DFT results

formula	symmetry	theory	result
Al₂ZnAg₅	Pbam	r2SCAN	mean Bader charge (Ag) -0.51 e; mean Bader charge (Zn) 0.32 e; mean Bader charge (Al) 1.12 e
In₂Ba₂O₅	Pmm2	r2SCAN	mean Bader charge (Ba) 1.56 e; mean Bader charge (In) 1.83 e; mean Bader charge (O) -1.36 e
NbFeLi₄Te₂O₁₂	P1	r2SCAN+U	mean Bader charge (Li) 0.90 e; mean Bader charge (Fe) 1.99 e; mean Bader charge (Nb) 2.93 e; mean Bader charge (Te) 3.49 e; mean Bader charge (O) -1.29 e
HfSe4Br2Cl4	P-1	r2SCAN+rVV10	mean Bader charge (Hf) 2.44 e; mean Bader charge (Se) 0.31 e; mean Bader charge (Br) -0.55 e; mean Bader charge (Cl) -0.65 e